DFT results

Crystal & Symmetry & Theory & Remark & Result \\
\hline
Ag₂BaGeSSe₃ & Cm & r²SCAN & - & median energy of the optical transitions 5.223 eV \\
Zn₂HgMg₂O₅ & R3m & optB86b-vdW & doubtful: the gap is so narrow that the bands may be crossed or inverted & calculated band gap 0.06 eV \\